Simulation summary

Within WC, Mn2PdNiSb2 (space group R3m, no. 160) (+2% equibiaxial strain in (0001)) is found to have an electronic density of states near the Fermi level (within about 0.2 eV) of 0.280 states/eV per atom, a near-EF spin polarization of 74.72 % and a largest single-site spin moment (m_max) of 3.719 μ_B.

Mg3HfTi2Pt6 (space group Cmmm, no. 65) was studied in hybrid DFT (HSE06), where its calculated energy gap equals 0.00 eV.

K3NaO(NO2)2 (space group Immm, no. 71) was studied in DFT (r2SCAN), where its me* equals 6.50 m₀.

AuInSe2 (space group I-42m, no. 121) was studied in hybrid DFT (HSE06), where its calculated energy gap equals 2.51 eV.

LaHfSbO6 (space group P312, no. 149) was studied in hybrid DFT (HSE06), where its cell volume per atom equals 14.4 A^3/atom.

Within r2SCAN+rVV10, Sr2PtBiN (space group P4/mmm, no. 123) is found to have a ΔHf of -0.86 eV/atom.

In7RhGeO8 (space group F-43m, no. 216) was studied in DFT (r2SCAN), where its C11 equals 234 GPa, its C12 equals 76.2 GPa and its C44 equals 38.6 GPa.

C15H12BrFN2O4 (space group P1, no. 1) was studied in r2SCAN+rVV10, where its average net Bader charge per C atom equals 0.04 e, its average net Bader charge per H atom equals 0.09 e, its average net Bader charge per O atom equals -0.47 e, its average net Bader charge per N atom equals 0.47 e, its average net Bader charge per Br atom equals -0.07 e and its average net Bader charge per F atom equals -0.68 e.

Ba2NdMoO6 (space group C2/m, no. 12) was studied in r2SCAN+U, where its effective electron mass at 2° to the a* axis equals 0.62 m₀, its electron effective mass me* at 2° from c equals 1.3 m₀ and its me* along b equals 1.3 m₀.

Within r2SCAN+U shifted to the HSE06 gap, CoF3 (space group C222) is found to have a direct absorption edge (α = 1 μm⁻¹) of 4.04 eV, a calculated offset of the absorption onset above the band gap of 0.15 eV, a direct absorption edge (α = 10 μm⁻¹) of 4.61 eV, a linear absorption coefficient (direct transitions, 589 nm) of 0.00 per μm and a photovoltaic efficiency limit of a 0.5 μm film from direct optical transitions of 0.0 %.

CaY2Zn2 (space group P4/mbm, no. 127) was studied in DFT (r2SCAN), where its 3d-projected local density of states at the Fermi level per eV per calcium atom equals 0.59, its 4d-projected local density of states at the Fermi level per eV per yttrium atom equals 1.28 and its 3d-projected local density of states at the Fermi level per eV per zinc atom equals 0.012.

The (10-11) facet of nowackiite (Cu6Zn3As4S12) (terminated by S over Cu and Zn, from the bulk band edges) was studied in DFT (r2SCAN), where its surface ionization potential equals 5.90 eV.